First-principles data

AlTaGe (#22)
functional: DFT (r2SCAN)
second-order elastic constant C11: 322 GPa
second-order elastic constant C12: 44.8 GPa
second-order elastic constant C13: 105 GPa
second-order elastic constant C22: 332 GPa
second-order elastic constant C23: 34.9 GPa
second-order elastic constant C33: 413 GPa

NbCsB₂O₆ (#31)
functional: DFT (r2SCAN)
second-order elastic constant C11: 165 GPa
second-order elastic constant C12: 31.0 GPa
second-order elastic constant C13: 34.8 GPa
second-order elastic constant C22: 84.5 GPa
second-order elastic constant C23: 25.9 GPa
second-order elastic constant C33: 101 GPa

CuH₄P₂O₆ (#14)
functional: DFT (r2SCAN)
second-order elastic constant C11: 62.8 GPa
second-order elastic constant C12: 23.9 GPa
second-order elastic constant C13: 20.5 GPa
second-order elastic constant C22: 39.0 GPa
second-order elastic constant C23: 20.6 GPa
second-order elastic constant C33: 69.8 GPa

UP2S7 (Fddd)
functional: r2SCAN+rVV10
second-order elastic constant C11: 18.0 GPa
second-order elastic constant C12: 12.1 GPa
second-order elastic constant C13: 8.3 GPa
second-order elastic constant C22: 29.2 GPa
second-order elastic constant C23: 13.6 GPa
second-order elastic constant C33: 66.7 GPa

CrBiAsO₆ (#5)
functional: r2SCAN+U
second-order elastic constant C46: -41.5 GPa

AuAg₂F (#123)
functional: DFT (r2SCAN)
second-order elastic constant C11: 171 GPa
second-order elastic constant C12: 74.3 GPa
second-order elastic constant C13: 98.3 GPa
second-order elastic constant C33: 155 GPa
second-order elastic constant C44: 4.0 GPa
second-order elastic constant C66: 6.4 GPa

Sn₃Zr₅Ge (#193)
functional: DFT (r2SCAN)
second-order elastic constant C11: 227 GPa
second-order elastic constant C12: 72.5 GPa
second-order elastic constant C13: 59.8 GPa
second-order elastic constant C33: 212 GPa
second-order elastic constant C44: 75.8 GPa

In₂Pd₂La (#11)
functional: DFT (r2SCAN)
second-order elastic constant C46: -9.2 GPa